Computed values

r²SCAN shifted to the HSE06 gap predicts that In3PtNa4O8 [C2/m] has a calculated onset above band gap of 0.13 eV, an onset of direct absorption at 10 per μm of 2.42 eV, a direct absorption at 589 nm of 0.00 per μm and an efficiency of an ideal solar cell 0.5 μm thick by direct absorption of 9.2 %.
r²SCAN+rVV10 shifted to the HSE06 gap predicts that C11H11IN2O2 [P-1] has a calculated onset above band gap of 0.05 eV, an onset of direct absorption at 10 per μm of 2.81 eV, a direct absorption at 589 nm of 0.00 per μm and an efficiency of an ideal solar cell 0.5 μm thick by direct absorption of 7.7 %.